Simulation summary

compound & space group & functional & result \\
\hline
hexagonal Ba$_{2}$Mg$_{2}$P$_{2}$O & P6$_{3}$/mmc & TASK & m$_{h}$* (harmonic average over directions) 0.783 m_e \\
monoclinic ordered In$_{0.8}$Al$_{0.2}$Sb$_{0.6}$P$_{0.4}$ & Cm & HSE03 & m$_{h}$* (harmonic average over directions) 0.108 m_e; mixing energy relative to In$_{4}$AlSb$_{5}$ and In$_{4}$AlP$_{5}$ in the Imm2 structure 36.23 meV/atom \\